First-principles data

ScHf2Ir4Zn (No. 166) by r2SCAN -> CIELAB lightness L* 70, a* 4, CIELAB yellow-blue coordinate b* 2, chroma C* 5